r²SCAN+rVV10 predicts that CrSbSe3 (space group P21/m) has a magnetic moment at the Cr site of 3.02 Bohr magnetons.

DFT-r2SCAN predicts that TiMnSb (space group P4/nmm) has a net magnetic moment μ of 0.0 μB/atom.

r²SCAN+rVV10 gives Y$_6$SnSb$_2$ (space group P$\bar{6}$2m) a (ρλ)_max (worst transport axis) of 58.0 ×10⁻¹⁶ Ω m² and a transport spin polarization of 30 %.

r²SCAN + spin-orbit coupling gives NiPdSi (space group P$\bar{6}$2m) (remark: The undoped crystal's own electrons and holes change the coefficient by 10 μV/K or more up to 10²¹ per cm³ at 300 K, up to 10²¹ at 600 K and up to 10²¹ at 900 K, and the second set's often at heavier doping and lower temperature too. Those values hang on the overlap, and on giving electrons and holes the same relaxation time) a relaxation-time-normalized electrical conductivity of the undoped crystal parallel to the a axis at 300 K of 260 ×10¹⁸ per Ω m s, a relaxation-time-normalized electrical conductivity of the undoped crystal parallel to the a axis at 600 K of 260 ×10¹⁸ per Ω m s, a relaxation-time-normalized electrical conductivity of the undoped crystal parallel to the a axis at 900 K of 270 ×10¹⁸ per Ω m s, a relaxation-time-normalized electrical conductivity of the undoped crystal parallel to the c axis at 300 K of 320 ×10¹⁸ per Ω m s, a relaxation-time-normalized electrical conductivity of the undoped crystal parallel to the c axis at 600 K of 310 ×10¹⁸ per Ω m s and a relaxation-time-normalized electrical conductivity of the undoped crystal parallel to the c axis at 900 K of 300 ×10¹⁸ per Ω m s.

DFT-r2SCAN predicts that Cs2Co3NbS4 (space group C222) (wavelength: 633, thickness: 10) has a b* color value (+ yellow, − blue) of 3, a C*$_{ab}$ of 3, a solar absorptivity of a planar surface of 69 %, a visible light transmission (VLT) at 10 nm film thickness of 46 %, a hyperbolic bandwidth of 0.00 eV and a ΔR between polarizations at 633 nm of 12 points.

DFT (LDA) predicts that La$_3$AsS (space group P2$_1$/m) (remark: doubtful: it includes the strain energy of another functional's geometry) has a ΔH$_f$ of -1.4 eV/atom.

GW (G0W0 from r²SCAN) gives Cu$_2$InAlS$_4$ (space group I$\bar{4}$2m) a Z factor at the valence band edge of 0.71 and a CBM quasiparticle weight Z of 0.79.

r²SCAN+rVV10 shifted to the HSE06 gap gives C$_{12}$H$_{21}$NO (space group P2$_1$) a direct absorption edge (α = 1 μm⁻¹) of 5.61 eV, a calculated excess of the optical onset over the energy gap of 0.29 eV, a direct absorption edge (α = 10 μm⁻¹) of 6.43 eV, an absorption coefficient at 589 nm from direct transitions of 0.00 per μm and a photovoltaic efficiency limit of a 0.5 μm film from direct optical transitions of 0.0 %.

r²SCAN+U gives Sr$_2$ScWO$_6$ (space group R$\bar{3}$) an electron DOS effective mass of 1.3 m₀, an effective density of states in the conduction band at 300 K of 3.8e+19 per cm³, a ΔE to next CB (same spin) of 0.00 eV, an effective mass (holes) of 2.9 m₀, a hole density-of-states effective mass of 6.0 m₀ and a 300 K effective density of valence-band states N$_V$ of 3.7e+20 per cm³.

r²SCAN+rVV10 with HSE06 band edges gives monolayer HfSe$_2$ in contact with W(100) (remark: this method failed a lab check: a barrier's change between two contacts, against spectra) an n-type barrier height of 0.224 eV and a p-type barrier height of 0.913 eV.

DFT-r2SCAN gives Sr$_3$O$_2$(AsO$_4$) (space group Cmc2$_1$) a splitting between the top valence band and the next same-spin band of 0.07 eV.

DFT-r2SCAN predicts that columbite-type magnesium metavanadate (at 600 kelvin) has a percentage ratio of third-order to harmonic forces under classical thermal sampling of 21, a 100 × τ$_{4ph}$⁻¹/τ$_{total}$⁻¹ for heat-carrying modes of 10 and a percentage contribution of tunneling to thermal conductivity of 38.

DFT-r2SCAN gives ScZr$_2$Ni$_4$Ge$_2$Si$_2$ (space group Immm) a germanium electric field gradient (V$_{zz}$) of 8.66 ×10²¹ V/m², an EFG asymmetry (Ge) of 0.10, a magnitude of the Ge quadrupole coupling constant of 41.0 MHz, a max. NQR freq. (Ge) of 6.84 MHz, a silicon electric field gradient (V$_{zz}$) of -2.13 ×10²¹ V/m² and an EFG asymmetry (Si) of 0.01.

r²SCAN+rVV10 and r²SCAN predicts that bismuth(V) fluoride (space group C2/c) has an electron Fröhlich coupling constant of 4.54, an electron-polaron binding energy E$_b$ of 163 meV, an e⁻ polaron eff. mass of 2.9 m₀ and an average ħω_LO of 34 meV.

HSE06 + spin-orbit coupling predicts that electrons in lithium magnesium orthosilicate (space group P2$_1$/c) has a Seebeck coefficient at 300 K and a carrier concentration of 1e+18 cm⁻³ of -406 μV/K, a Seebeck coefficient at 300 K and a carrier concentration of 1e+19 cm⁻³ of -215 μV/K and a Seebeck coefficient at 300 K and a carrier concentration of 1e+20 cm⁻³ of -69 μV/K.

DFT-r2SCAN predicts that Sc4PdZnGa2 (space group No. 166) has a bulk modulus B$_0$ of 93 GPa.